Computed values

At the SevenNet-l3i5+D3(BJ) (machine-learned potential) level, clinopyroxene MgGeO3 (space group C2/c) shows a cell volume (40 atoms) of 440.4 Å³.

According to DFT-HSE06, NbCu3 (space group P4/nmm) has a cell volume V (Z = 2) of 108.3 Å³.